| Crystal | Space group | Method | Remark | Formation energy per atom [eV/atom] |
|---|---|---|---|---|
| Al2Zr2Se3S3 | Pm | HSE06 hybrid DFT | - | -1.2 |
| AgCl₂CsILi | P2₁ | DFT-LDA | doubtful: it includes the strain energy of another functional's geometry | -1.4 |